When AuCu (space group R-3m) is calculated with OFR2 (remark: doubtful: it includes the strain energy of another functional's geometry), the relative energy vs. the I41/amd polymorph is 57.41 meV/atom.

We ran TASK on an As dopant on a Se site in MgBeSe2 (space group I-42d) (1 in 16) and found that its total spin moment m_s of the cell is 0.994 Bohr magnetons and its maximum spin magnetic moment on a single atom is 0.365 Bohr magnetons.

We ran r2SCAN on Zr5NiSn3 (space group P63/mcm) and found that its real part of the dielectric constant at a wavelength of 633 nm is 6.7 and its imaginary part of the dielectric constant at a wavelength of 633 nm is 17.

When CsRb3Ag2P2 (space group Pm) is calculated with r2SCAN, the non-SOC r2SCAN band gap is 1.31 eV.

We ran r2SCAN+rVV10 on Rb2CdInBr5 (space group Cmc21) and found that its Rb 4p electron count per atom (filled states) is 6.0, its Rb 4p-band center vs. VBM (occupied states) is -10.47 eV, its Cd 4d electron count per atom (filled states) is 10, its Cd 4d-band center vs. VBM (occupied states) is -8.27 eV, its In 5s electron count per atom (filled states) is 1.9 and its In 5s-band center vs. VBM (occupied states) is -2.59 eV.

When HgF (space group F-43m) is calculated with rev-vdW-DF2, the electronic DOS in a window of about ±0.2 eV centered on the Fermi energy is 0.419 states/eV per atom, the avg. Fermi velocity v_F is 5.827 10⁵ m/s and the relative energy vs. the I4/mmm polymorph is 400.4 meV/atom.

We ran r2SCAN+U on BiNiIrO6 (space group P42nm) and found that its √⟨u²⟩ per Cartesian component for Bi at 0 K is 0.027 Å, its √⟨u²⟩ per Cartesian component for Ni at 0 K is 0.038 Å, its √⟨u²⟩ per Cartesian component for Ir at 0 K is 0.025 Å and its √⟨u²⟩ per Cartesian component for O at 0 K is 0.055 Å.

When Co5Cr3O16 (space group Cm) is calculated with r2SCAN+U, the electronic DOS at the Fermi energy is 0.14 per eV per atom.

We ran optB88-vdW on Lu4HfZrN6 (space group C2/m) and found that its electronic DOS in a window of about ±0.4 eV centered on the Fermi energy is 0.178 states/eV per atom.

We ran r2SCAN on Sc2PdGa9 (space group P4/mmm) and found that its bandwidth of hyperbolic dispersion is 0.00 eV and its mean imaginary part of the interband dielectric function from 800 to 2500 nm is 65.

When Ag4Ga4Se7Te (space group P3m1) (on the lattice of In4Ga4Se7Te) is calculated with vdW-DF-cx, the calculated E_gap is 0.00 eV.

We ran r2SCAN on Sr2IrZn (space group Amm2) and found that its volume is 27.8 A^3/atom.